T-GdTaO$_{4}$
functional: DFT-HSE06
remark: other calculations of this phase find no net moment
net moment per formula unit: 7.00 μB